## Cu(Mo) solid solution
r2SCAN meta-GGA results
stacking-fault energy slope: 0.808 mJ/m² per at.%
SF energy of the undoped metal: 51.1 mJ/m²
lattice volume expansion per solute atom: 5.63 Å^3

## Ti(Mg) solid solution
r2SCAN meta-GGA results
stacking-fault energy slope: -5.953 mJ/m² per at.%
SF energy of the undoped metal: 349.498 mJ/m²
lattice volume expansion per solute atom: 2.692 Å^3